According to HSE06, Na₃Mn₂TaSe₆ (C2/m) has a calculated band gap of 1.12 eV.

According to DD-r2SCANH with spin-orbit coupling, K₂NaSbSeS₃ (Pnma) has a calculated band gap of 3.65 eV.

At the r2SCAN level, ordered Sc₀.₅Ga₀.₅N (Amm2) shows a calculated band gap of 1.23 eV.

According to HSE06, BaPdAs (112̄0) (P6̄m2) (d_slab = 8.6 Å) has a calculated band gap of 0.00 eV.

At the HISS+SOC level, HfPdAgAl (F4̄3m) (under 20 GPa) shows a calculated band gap of 0.00 eV.

According to HSE06, Hg₂ZnTe₃ (Cc) has a calculated band gap of 0.66 eV.

According to HSE06, CaRh2O6 (P-31m) has a calculated band gap of 1.14 eV.

According to PBEsol+D3, KLiCu₂Se₂ (C2/m) has a calculated band gap of 0.26 eV.

At the BLYP level, spinel-type K₂Hg(CN)₄ shows a calculated band gap of 5.88 eV.

At the HSE06 level, YAgCl₄ (P2/m) shows a calculated band gap of 4.04 eV.

At the r2SCANh level, MgGa₂SSe₃ (P1) (-1% uniaxial deformation along [001]) shows a calculated band gap of 3.17 eV.

According to r2SCAN+rVV10, KSrP (P4/nmm) has a calculated band gap of 1.53 eV.

According to vdW-DF-C09, SnI₃Br (Pmn2₁) has a calculated band gap of 1.74 eV.

According to G0W0 with spin-orbit coupling, AuSeO3 (P-1) has a calculated band gap of 2.66 eV.

According to Hartree-Fock, CuGa₄AlTe₈ (P4̄2m) (+3% [001] uniaxial strain, lateral dimensions fixed) has a calculated band gap of 6.27 eV.

At the r2SCAN+rVV10 level, Ag₂MnGeTe₄ (I4̄2m) shows a calculated band gap of 0.30 eV.

At the HSE06 level, Nd₃Si₂O₈Cl (C2/c) (remark: 4f levels left out) shows a calculated band gap of 6.85 eV.

At the HSE06 level, Eu₆Mg₇H₂₆ (C2/m) shows a calculated band gap of 2.08 eV.

According to r2SCAN+rVV10, YBiTe (I4/mmm) has a calculated band gap of 0.00 eV.

At the HSE03 level, Ga₂AlAsTe₃ (010) (Cm) (d_slab = 4.1 Å) shows a calculated band gap of 2.39 eV.

According to r2SCAN, Rh₆IrAl (P4/mmm) has a calculated band gap of 0.00 eV.

At the HSE06 level, Ge4Sb2Se7 (R-3m) shows a calculated band gap of 0.44 eV.

According to HSE06, Hf₂S₃ (R3̄m) has a calculated band gap of 0.00 eV.

At the HSE06 level, the (10-10) surface of La3FeAl3Si2 (P-62m) (6.1 Å film) shows a calculated band gap of 0.00 eV.